Calculated properties

At the MACE-MPA-0 (machine-learned potential) level, ordered Hf0.5Ti0.5Ge in No. 38 (remark: doubtful) shows a cell volume (8 atoms) of 139.5 Å³.
According to DFT-PBEsol, Al2AsPO8 in No. 82 has a cell volume of 773.5 Å³ and a number of formula units Z of 4.
At the DFT-r2SCAN level, Ta2Os3Be in No. 194 shows a cell volume (Z = 2) of 175.3 Å³ and a volume per atom of 14.61 Å³.
At the DFT-r2SCAN level, BaTbIO6 in No. 149 shows a cell volume of 152.6 Å³, a number of formula units Z of 1 and a volume per atom of 16.96 Å³.
According to PET-MAD-S 1.6 (machine-learned potential), AlSc2Zr in P4/mmm has a cell volume of 87.25 Å³ and a number of formula units Z of 1.
According to MS-B86bl, YRu3B2 in P6/mmm has a cell volume of 78.50 Å³, a number of formula units Z of 1 and a volume per atom of 13.08 Å³.
According to DFT-r2SCAN, Y3Ga3Ir2O12 in No. 230 has a cell volume (Z = 8) of 1907 Å³.
According to r2SCAN+rVV10, SrY2Te4 in No. 10 has a cell volume of 254.5 Å³, a number of formula units Z of 1 and a volume per atom of 36.35 Å³.
According to DFT-HSE06, Li2NiFeO4 in No. 10 has a cell volume of 69.60 Å³ and a number of atoms in the cell of 8.
At the DFT-HSE06 level, FeZn13 in C2/m shows a cell volume of 405.7 Å³ and a number of atoms in the cell of 28.
According to DFT-PBE, SnSeS in No. 74 has a cell volume (Z = 8) of 642.8 Å³.
At the DFT-r2SCAN level, La7Pt2Ge2 in Imm2 shows a cell volume (22 atoms) of 653.6 Å³ and a volume per atom of 29.71 Å³.
According to DFT-r2SCAN, PrYH6 in No. 123 has a cell volume of 73.76 Å³ and a number of formula units Z of 1.
According to PET-OMat-S (machine-learned potential), GaAl4As3Sb2 in No. 160 has a cell volume (hexagonal axes) of 782.6 Å³ and a number of atoms in the cell of 30.
According to PET-OMat-S (machine-learned potential), cubic perovskite caesium cadmium fluoride in No. 221 has a cell volume (5 atoms) of 94.90 Å³.
According to optB86b-vdW, TaNb3C2N2 in No. 156 has a cell volume of 90.27 Å³ and a number of atoms in the cell of 8.